{"compound": "As1 In3 P2", "space_group": "Cc", "system": "P-site O (O_P), site 4a at 0.38 0.42 0.13", "method": "HSE06", "transition level above valence band (+1/0) [eV]": 1.07, "transition level below conduction band (+1/0) [eV]": 0.00}
{"compound": "cubic BAs", "system": "Si-vacancy pair (Si_As–V_B)", "method": "HSE06", "transition level above valence band (0/-1) [eV]": 0.65, "transition level below conduction band (0/-1) [eV]": 1.17, "transition level above valence band (-1/-2) [eV]": 1.02, "transition level below conduction band (-1/-2) [eV]": 0.81}
{"compound": "2H-WSe2", "system": "Se-site Cl (Cl_Se)", "method": "HSE06", "transition level above valence band (+1/0) [eV]": 1.25, "transition level below conduction band (+1/0) [eV]": 0.20}
{"compound": "trigonal Se", "system": "vacancy (V_Se)", "method": "DD-RSH-CAM", "remark": "From another starting structure this defect rearranged the whole cell, so a lower form exists, its energies are upper limits, and its levels may be wrong", "transition level above valence band (+2/+1) [eV]": 0.09, "transition level below conduction band (+2/+1) [eV]": 1.53, "transition level above valence band (-1/-2) [eV]": 1.29, "transition level below conduction band (-1/-2) [eV]": 0.33}
{"compound": "4H-SiC", "system": "B-F pair (B_C–F_C)", "method": "HSE06", "transition level above valence band (+2/0) [eV]": 1.46, "transition level below conduction band (+2/0) [eV]": 1.68}
{"compound": "Wadsley–Roth Nb9O21(PO4)", "space_group": "I-4", "system": "O self-interstitial (O_i)", "method": "DD-RSH-CAM", "remark": "By its imaginary polar vibration the perfect crystal would distort at 0 K, and these numbers are for the undistorted form", "transition level above valence band (+2/+1) [eV]": 0.98, "transition level below conduction band (+2/+1) [eV]": 3.80, "transition level above valence band (+1/0) [eV]": 2.47, "transition level below conduction band (+1/0) [eV]": 2.32, "transition level above valence band (0/-2) [eV]": 3.28, "transition level below conduction band (0/-2) [eV]": 1.51}
{"compound": "O3 Se1 Sr1", "space_group": "P21/m", "system": "O self-interstitial (O_i)", "method": "DD-RSH-CAM", "transition level above valence band (+2/0) [eV]": 1.62, "transition level below conduction band (+2/0) [eV]": 5.18, "transition level above valence band (0/-1) [eV]": 3.42, "transition level below conduction band (0/-1) [eV]": 3.37, "transition level above valence band (-1/-2) [eV]": 4.61, "transition level below conduction band (-1/-2) [eV]": 2.19}
{"compound": "β-Si3N4", "system": "Si-site Au (Au_Si)", "method": "HSE06", "transition level above valence band (-2/-3) [eV]": 3.37, "transition level below conduction band (-2/-3) [eV]": 2.40}
{"compound": "BiTeI", "space_group": "P21/m", "system": "N on Te's site", "method": "HSE06", "remark": "further charges may be stable", "transition level above valence band (0/-1) [eV]": 0.05, "transition level below conduction band (0/-1) [eV]": 1.68}
{"compound": "wurtzite-kesterite Cu2ZnSiS4", "system": "S-site F (F_S), site 2a at 0.62 0.14 0.99", "method": "r²SCAN with HSE06 band edges", "transition level above valence band (+1/-1) [eV]": 1.93, "transition level below conduction band (+1/-1) [eV]": 1.13}
{"compound": "Os1 Sb1 Se1", "space_group": "P21/c", "system": "H interstitial (H_i)", "method": "r²SCAN with HSE06 band edges", "transition level above valence band (+1/0) [eV]": 1.33, "transition level below conduction band (+1/0) [eV]": 0.46, "transition level above valence band (0/-1) [eV]": 1.35, "transition level below conduction band (0/-1) [eV]": 0.44}
{"compound": "As1 Ga1", "system": "Ga-O pair (Ga_As–O_As)", "method": "HSE06", "remark": "at or just beyond a band edge in HSE06", "transition level above valence band (+2/+1) [eV]": -0.09, "transition level below conduction band (+2/+1) [eV]": 1.44}
{"compound": "beta-Li3TaO4", "space_group": "C2/c", "system": "O vacancy, site 8f at 0.2 0.12 0.37", "method": "r²SCAN with HSE06 band edges", "remark": "further charges may be stable", "transition level above valence band (-1/-2) [eV]": 5.59, "transition level below conduction band (-1/-2) [eV]": 0.62}
{"compound": "Cd2 Ge1 P4 Si1", "space_group": "I-4", "system": "Ge-site Sb (Sb_Ge)", "method": "r²SCAN with HSE06 band edges", "transition level above valence band (+1/0) [eV]": 1.52, "transition level below conduction band (+1/0) [eV]": 0.56, "transition level above valence band (0/-1) [eV]": 1.69, "transition level below conduction band (0/-1) [eV]": 0.39}
{"compound": "Ga1 La2 N3", "space_group": "C2/c", "system": "Ga-on-N antisite (Ga_N), site 4e at 0 0.99 0.25", "method": "HSE06", "remark": "further charges may be stable", "transition level above valence band (+4/0) [eV]": 1.48, "transition level below conduction band (+4/0) [eV]": 1.15, "transition level above valence band (0/-1) [eV]": 1.81, "transition level below conduction band (0/-1) [eV]": 0.82, "transition level above valence band (-1/-2) [eV]": 2.32, "transition level below conduction band (-1/-2) [eV]": 0.31}
{"compound": "C1 N4 Si2", "space_group": "Aea2", "system": "C-site Ga (Ga_C)", "method": "HSE06", "transition level above valence band (0/-1) [eV]": 1.63, "transition level below conduction band (0/-1) [eV]": 4.16}
{"compound": "ferroelectric orthorhombic HfO2", "system": "Hf-site Y (Y_Hf)", "method": "HSE06", "transition level above valence band (0/-1) [eV]": 0.59, "transition level below conduction band (0/-1) [eV]": 5.50}
{"compound": "Al2 Cu2 Se3 Te1", "space_group": "C2", "system": "Al-site Mg (Mg_Al)", "method": "HSE06", "transition level above valence band (0/-1) [eV]": 0.08, "transition level below conduction band (0/-1) [eV]": 2.01}
{"compound": "Ag2SnSeS2", "space_group": "Cmc21", "system": "Se vacancy", "method": "HSE06", "remark": "further charges may be stable", "transition level above valence band (0/-1) [eV]": 0.84, "transition level below conduction band (0/-1) [eV]": 0.20}
{"compound": "α-NbO2", "space_group": "I41/a", "system": "Nb vacancy (V_Nb), site 16f at 0.13 0.38 0.22", "method": "r²SCAN with HSE06 band edges", "remark": "further charges may be stable; The perfect crystal gains by a distortion that a defect or a carrier set off in another calculation, so it is probably unstable at 0 K, and these numbers are for the undistorted form", "transition level above valence band (+3/-1) [eV]": 0.95}
{"compound": "Mg6 S5 Se1", "space_group": "C2/m", "system": "Se-site F (F_Se)", "method": "DD-RSH-CAM", "transition level above valence band (+1/0) [eV]": 3.77, "transition level below conduction band (+1/0) [eV]": 0.37, "transition level above valence band (0/-1) [eV]": 3.77, "transition level below conduction band (0/-1) [eV]": 0.37}
{"compound": "As4 Ga2 Mg1 Si1", "space_group": "I-42m", "system": "Mg-site Tm (Tm_Mg)", "method": "r²SCAN with HSE06 band edges", "remark": "4f levels left out", "transition level above valence band (+1/0) [eV]": 1.54, "transition level below conduction band (+1/0) [eV]": 0.01}
{"compound": "cristobalite-type BPO4", "space_group": "I-4", "system": "interstitial H", "method": "HSE06", "transition level above valence band (+1/-1) [eV]": 5.41, "transition level below conduction band (+1/-1) [eV]": 4.11}
{"compound": "As1 In1 S4", "space_group": "I-4", "system": "As self-interstitial (As_i)", "method": "r²SCAN+rVV10 with HSE06 band edges", "remark": "further charges may be stable", "transition level above valence band (0/-1) [eV]": 1.68, "transition level below conduction band (0/-1) [eV]": 1.26}